DFT results

- BaAgZn2Ga (space group Imm2): HSE06 unit cell volume (Z = 2) 233.2 Å³, volume per atom 23.32 Å³
- LaCoAl5 (space group P4/mmm): r2SCAN unit cell volume 129.2 Å³, number of atoms in the cell 7, volume per atom 18.45 Å³
- Ni3GeSi2 (space group Pm): r2SCAN unit cell volume 142.8 Å³, number of formula units Z 2
- FeB-type YPt (space group Pnma): PBEsol unit cell volume (8 atoms) 170.8 Å³